First-principles data

| Formula | Space group | Case | Functional | Theoretical Kane energy of the transition across the least direct gap [eV] |
|---|---|---|---|---|
| Rb₂GdScO₄ | P3̄1m | gap: HSE06, wavelength: 589, thickness: 500 | r²SCAN+rVV10 | 0.09 |